Within DFT (PBEsol), tetragonal Ta₄N₅ (I4/m) is found to have a unit-cell volume (Z = 2) of 198.2 Å³.
Within SCAN+rVV10, rhombohedral InPd₅ (R32) is found to have a unit cell volume (hexagonal axes, Z = 3) of 276.6 Å³ and a volume per atom of 15.37 Å³.
La3CoBr3 (Pm-3m) was studied in DFT (PBE), where its cell volume (7 atoms) equals 220.3 Å³.
rhombohedral AuYO₂ (R3̄m) was studied in r2SCAN meta-GGA, where its volume of the unit cell (hexagonal axes, 12 atoms) equals 198.0 Å³.
orthorhombic Pt₃Ge₂ (Cmcm) was studied in r2SCAN meta-GGA, where its unit cell volume equals 323.6 Å³ and its number of formula units Z equals 4.
Within r2SCAN meta-GGA, hexagonal Zn₁₂Pt₇Ba₂ (P6̄) is found to have a conventional cell volume of 368.1 Å³, a number of formula units Z of 1 and a volume per atom of 17.53 Å³.
Within HSE06 hybrid DFT, rhombohedral Co₁₀Ge₃O₁₆ (R3̄m) is found to have a cell volume V (hexagonal axes, Z = 3) of 887.4 Å³ and a volume per atom of 10.20 Å³.
Within r2SCAN meta-GGA, orthorhombic AlMg₂SrN₃ (Pbca) is found to have a cell volume of 735.8 Å³, a number of atoms in the cell of 56 and a volume per atom of 13.14 Å³.
Within DFT (PBE), orthorhombic Ti₂SrSnO₆ (Amm2) is found to have a volume of the conventional unit cell of 277.1 Å³, a number of formula units Z of 2 and a volume per atom of 13.86 Å³.
Within TM, tetragonal Rh₂Ir (I4/mmm) is found to have a unit cell volume (6 atoms) of 83.08 Å³ and a volume per atom of 13.85 Å³.
Within HSE06 hybrid DFT, monoclinic ordered CdSe₀.₂S₀.₄Te₀.₄ (Cm) is found to have a cell volume (20 atoms) of 596.5 Å³.
Within DFT-LDA, orthorhombic Sn₂Pb₂HgTe₅ (Imm2) is found to have a unit cell volume of 605.0 Å³, a number of formula units Z of 2 and a volume per atom of 30.25 Å³.
hexagonal chromium nitride (CrN) (P6̄m2) was studied in r2SCAN meta-GGA, where its unit cell volume (2 atoms) equals 16.98 Å³.
orthorhombic Al₂La₂O₂Se₃S (Pmc2₁) was studied in SevenNet-0 (machine-learned potential), where its unit-cell volume equals 398.9 Å³, its number of atoms in the cell equals 20 and its volume per atom equals 19.95 Å³.
Within r2SCAN+rVV10, tetragonal Ni₂TiZrGe₄ (P4mm) is found to have a volume of the conventional unit cell of 121.3 Å³ and a number of formula units Z of 1.
Fe7O12 (P-1) was studied in r2SCAN+U, where its cell volume (19 atoms) equals 199.9 Å³.
Within r2SCAN meta-GGA, orthorhombic Al₃AgSc₂ (Fmmm) is found to have a unit cell volume of 890.4 Å³ and a number of formula units Z of 8.
Within DFT (PBEsol), tetragonal Al₃Cu₈Ni (I4̄m2) is found to have a unit-cell volume (Z = 2) of 284.7 Å³.
Within r2SCAN meta-GGA, orthorhombic CuPtNi₄ (Amm2) is found to have a conventional cell volume (Z = 2) of 138.7 Å³ and a volume per atom of 11.56 Å³.
Within DFT (PBEsol), delafossite copper aluminum oxide (R3̄m) is found to have a unit cell volume (hexagonal axes, 12 atoms) of 118.9 Å³.
Within DFT (PBEsol), monoclinic Au₂In₂O₃Te₃ (C2) is found to have a cell volume V of 426.8 Å³ and a number of formula units Z of 2.
Within DFT (PBEsol), TlGaTe2 (I4/mcm) is found to have a unit cell volume (Z = 4) of 445.3 Å³.
Within HSE06 hybrid DFT, monoclinic CuCa₃Sr₃Li₈P₃N₁₂ (P2₁) is found to have a unit cell volume of 736.2 Å³ and a number of formula units Z of 2.
Within rev-vdW-DF2, tetragonal Hf₄O₄TeS₃ (I4mm) is found to have a conventional cell volume of 395.5 Å³ and a number of atoms in the cell of 24.
Within r2SCAN meta-GGA, monoclinic CdPb₂SeS₂ (C2/c) is found to have a unit-cell volume of 612.3 Å³ and a number of formula units Z of 4.
tetragonal TaRb₂CsO₈ (I4̄2m) was studied in optB86b-vdW, where its conventional cell volume (24 atoms) equals 418.8 Å³.
hexagonal MoCaN₂ (P6₃/mmc) was studied in r2SCAN meta-GGA, where its unit cell volume equals 89.76 Å³ and its number of formula units Z equals 2.
rhombohedral In₂Ge₅ (R3̄m) was studied in DFT (PBEsol), where its cell volume (hexagonal axes) equals 439.3 Å³ and its number of atoms in the cell equals 21.
Within r2SCAN meta-GGA, orthorhombic Mg₃BaO₄ (Pmn2₁) is found to have a unit cell volume (80 atoms) of 1009 Å³.
orthorhombic cesium tetrabromocuprate (Cs₂CuBr₄) (Pnma) was studied in r2SCAN+rVV10, where its conventional cell volume equals 1013 Å³, its number of atoms in the cell equals 28 and its volume per atom equals 36.19 Å³.
BaYFe4O7 (C2) was studied in r2SCAN+U, where its unit cell volume (26 atoms) equals 358.0 Å³.
Within DFT (PBE), chalcopyrite-type zinc germanium phosphide is found to have a unit cell volume (16 atoms) of 328.9 Å³.